First-principles data

HSE06 hybrid DFT predicts that Ca₃SnF₂ in Cmcm (at a pressure of 2 GPa) has a longest distance from Sn to its first shell of neighbours of 3.471 Å and a change in volume of -4.136 %.
r2SCAN meta-GGA gives Ni₂AgSn in Ama2 (at a pressure of 4 GPa) a longest distance from Sn to its first shell of neighbours of 2.842 Å and a change in volume of -2.573 %.